DFT results

tetragonal SnCo2Mg (space group P4/mmm) by DFT-LDA => unit cell volume 52.96 Å³, number of formula units Z 1
AuSb2 (space group Fm-3m) by AM05 => unit cell volume 311.0 Å³, number of atoms in the cell 12, volume per atom 25.92 Å³
SnF3 (space group R-3) by r2SCAN meta-GGA => unit cell volume (hexagonal axes, Z = 6) 407.8 Å³
orthorhombic Ta4SiTe4 (space group Ibam) by r2SCAN meta-GGA => unit cell volume (Z = 4) 1011 Å³
trigonal Mo2PtS3Se3 (space group P3m1) by r²SCAN+rVV10 => unit cell volume (9 atoms) 178.0 Å³
Cs5Au6 (space group P4/mmm) by r2SCAN meta-GGA => unit cell volume 390.9 Å³, number of formula units Z 1, volume per atom 35.54 Å³
triclinic Sn3Mg4GeSb8 (space group P1) by GGA-PBEsol => unit cell volume 537.6 Å³, number of formula units Z 1, volume per atom 33.60 Å³
LaTlS2 (space group Imma) by r2SCAN meta-GGA => unit cell volume 907.4 Å³, number of formula units Z 8, volume per atom 28.36 Å³